First-principles data

When AuRhMg4 in P2/m, No. 10 is calculated with r2SCAN, the volume of the conventional unit cell is 105.9 Å³ and the number of formula units Z is 1.
We ran HSE06 on Na2HF in P4/mmm, No. 123 and found that its unit-cell volume is 52.19 Å³ and its number of atoms in the cell is 4.
When Si2GeSn in P2/m, No. 10 is calculated with GFN1-xTB (tight binding), the unit cell volume is 196.9 Å³ and the number of formula units Z is 2.
When VNbCu2O6 in R3, No. 146 is calculated with SevenNet-l3i5+D3(BJ) (machine-learned potential), the conventional cell volume (hexagonal axes) is 319.7 Å³, the number of formula units Z is 3 and the volume per atom is 10.66 Å³.
When CuSeF in C2/m, No. 12 is calculated with r²SCAN+rVV10, the unit cell volume is 189.6 Å³ and the number of formula units Z is 4.
When zincblende SiSn is calculated with rSCAN, the unit cell volume is 217.0 Å³ and the number of formula units Z is 4.
When Ti2GeO6 in C2, No. 5 is calculated with PBE+U, the cell volume V is 299.7 Å³, the number of atoms in the cell is 18 and the volume per atom is 16.65 Å³.
When defect chalcopyrite Ga2ZnS4 in I-4, No. 82 is calculated with PET-OMAD-S+D3(BJ) (machine-learned potential), the unit cell volume is 273.9 Å³ and the number of atoms in the cell is 14.
We ran PBEsol on LaScSi2 in Amm2, No. 38 and found that its unit cell volume is 172.9 Å³ and its number of atoms in the cell is 8.
When Au2GeSb in Pmmn, No. 59 is calculated with r2SCAN, the volume of the conventional unit cell is 173.6 Å³, the number of formula units Z is 2 and the volume per atom is 21.70 Å³.
When Pd2As2O7 in C2/c, No. 15 is calculated with r2SCAN, the unit cell volume (44 atoms) is 595.3 Å³ and the volume per atom is 13.53 Å³.
We ran GFN1-xTB (tight binding) on W2Se3S in Cm, No. 8 and found that its unit cell volume is 438.1 Å³ and its number of formula units Z is 4.
When ReCrO4 in I41md, No. 109 is calculated with r²SCAN+U, the volume of the conventional unit cell (24 atoms) is 251.8 Å³.
When AlB2-type NbB2 is calculated with optB86b-vdW, the unit cell volume is 27.75 Å³, the number of formula units Z is 1 and the volume per atom is 9.250 Å³.
When SnS2 in Fd-3m is calculated with PET-MAD-S 1.6+D3(BJ) (machine-learned potential), the volume of the conventional unit cell is 1107 Å³ and the number of atoms in the cell is 48.
We ran LDA on CaSrTe2 in R-3m, No. 166 and found that its unit cell volume (hexagonal axes) is 387.0 Å³ and its number of formula units Z is 3.